With r²SCAN, we obtain for K3Ca2IrO6 in C2/m an energy above the convex hull of 24 meV atom⁻¹, a cohesive energy Ec of 4.55 eV per atom, a ρ of 4.57 g/cm3 and a formation energy with SOC of -1.985 eV per atom.